With r²SCAN, we obtain for B2 C6 Nb4 Ta3 (P-6m2, hexagonal) a net magnetic moment of 0.00 μB/formula unit.

Calculations on NaBaHO (F-43m) with r2SCAN+rVV10 yield a total spin moment of 0.00 μB per formula unit.

Calculations on Au1 Sb8 Sn1 (R-3m, rhombohedral) with r²SCAN yield a total magnetic moment per formula unit of 0.00 μB.

Calculations on F6 Fe1 La1 (P21/m, monoclinic) with r2SCAN+U yield a total magnetic moment per formula unit of 0.00 μB.

Calculations on Sr5Nb4O15 (P-3c1) with r2SCANh yield a magnetic moment per formula unit of 0.00 μB.

Calculations on LuOs2Si2 (I4/mmm) with r2SCAN+rVV10 yield a net magnetic moment of 0.00 μB/formula unit.

Calculations on Co1 Ge2 Mn2 Rh1 (P-6m2, hexagonal) with r²SCAN (remark: another spin order may be lower) yield a total magnetic moment of 8.09 μB/formula unit.

Calculations on Cd1 Ge1 In2 N4 (I-42m, tetragonal) with HSE06 yield a net moment per formula unit of 0.00 μB.

With PBE, we obtain for As5 Cs1 La2 Pa2 (R-3m, rhombohedral) a total spin moment per formula unit of 0.00 μB.

Calculations on L12 MnNi3 with revTPSS yield a magnetic moment of 4.93 μB per formula unit.

With WC, we obtain for K1 Se2 Ti1 (R3m, rhombohedral) (remark: another spin order may be lower) a magnetic moment of 0.87 μB/formula unit.

Calculations on Mg1 Ni1 Si1 Zn1 (P63mc, hexagonal) with r²SCAN yield a total spin moment of 0.00 μB per formula unit.